DFT results

Task: estimate the effective-mass theory with HSE06 parameters and dopant level result for Si with 3×10¹⁴ cm⁻³ B at +0.6% strain.
Answer: BE 34.1 meV and root-mean-square radius 3.05 nm